At the hybrid DFT (HSE06) level, K3 O1 Rb3 Te2 (Fmm2) shows a cell volume V (36 atoms) of 1314 Å³. According to SevenNet-l3i5 (machine-learned potential), Ir1 P4 Rh1 (Pc) has a volume of the unit cell (Z = 2) of 184.9 Å³ and a volume per atom of 15.40 Å³. According to DFT (r2SCAN), Ca2CoCuO4 (Cmmm) (remark: doubtful) has a cell volume (Z = 2) of 190.3 Å³. At the hybrid DFT (HSE06) level, Fe1 K3 O9 Te2 (P63/mmc) shows a cell volume V of 395.4 Å³ and a number of formula units Z of 2. At the DFT (r2SCAN) level, Au3 Pd2 Sn2 (C2/m) shows a volume of the unit cell of 255.4 Å³, a number of atoms in the cell of 14 and a volume per atom of 18.24 Å³. According to DFT (r2SCAN), Li2BaPaF8 (I-4) has a unit cell volume (24 atoms) of 342.7 Å³. According to MACE-MPA-0 (machine-learned potential), O4 Ti1 V1 (Cmmm) has a conventional cell volume (12 atoms) of 127.0 Å³ and a volume per atom of 10.58 Å³. According to DFT (PBEsol), FeCuSe3 (R-3) has a volume of the conventional unit cell (hexagonal axes) of 513.2 Å³ and a number of formula units Z of 6. According to DFT (r2SCAN), In1 Mo3 O6 (P1) has a cell volume of 152.6 Å³ and a number of atoms in the cell of 10. According to r2SCAN+rVV10, YInTe2 (R-3m) has a unit-cell volume (hexagonal axes) of 400.8 Å³, a number of formula units Z of 3 and a volume per atom of 33.40 Å³. At the DFT (r2SCAN) level, RuAl4 (Cmmm) shows a unit-cell volume of 162.0 Å³ and a number of formula units Z of 2. According to hybrid DFT (HSE06), Bi4 Lu4 Pd3 Pt1 (P-43m) has a conventional cell volume (Z = 1) of 289.7 Å³. According to DFT (r2SCAN), C2 Ge2 Si3 Sn1 (Pm) has a unit cell volume of 132.8 Å³ and a number of formula units Z of 1. According to DFT (r2SCAN), Hf15 O32 W1 (Cm) has a unit cell volume of 953.3 Å³ and a number of atoms in the cell of 96. At the SCAN level, Al2 Ga2 S5 Se1 (C2) shows a unit-cell volume of 362.8 Å³ and a number of formula units Z of 2. According to DFT (r2SCAN), Co1 Fe1 Pt6 (Fm-3m) has a cell volume V of 466.9 Å³ and a number of formula units Z of 4. At the DFT (r2SCAN) level, Mg1 O6 Zn5 (C2/m) shows a volume of the conventional unit cell of 231.6 Å³ and a number of formula units Z of 2. According to r2SCAN+U, Cu1 F6 Mo1 (P-1) has a conventional cell volume of 103.0 Å³ and a number of atoms in the cell of 8. At the DFT (r2SCAN) level, La2 N1 S1 (Fd-3m) shows a conventional cell volume (64 atoms) of 1400 Å³ and a volume per atom of 21.88 Å³. At the PET-OMat-S (machine-learned potential) level, Cd1 Cu2 S1 Se1 Si1 Te2 (Cm) shows a volume of the conventional unit cell (Z = 2) of 396.9 Å³ and a volume per atom of 24.80 Å³. At the DFT (r2SCAN) level, Mn4 Pt15 Zn1 (P4/mmm) shows a volume of the conventional unit cell (Z = 1) of 298.0 Å³. According to DFT (PBEsol), Al1 Ga1 S3 (Pmm2) has a cell volume of 214.6 Å³, a number of atoms in the cell of 10 and a volume per atom of 21.46 Å³. At the SevenNet-0+D3(BJ) (machine-learned potential) level, K2NiF4-type Rb2ZnF4 (I4/mmm) shows a unit cell volume (Z = 2) of 240.1 Å³. At the DFT (r2SCAN) level, Ga2 Mo1 O5 (Pnnm) shows a unit-cell volume (32 atoms) of 405.8 Å³ and a volume per atom of 12.68 Å³.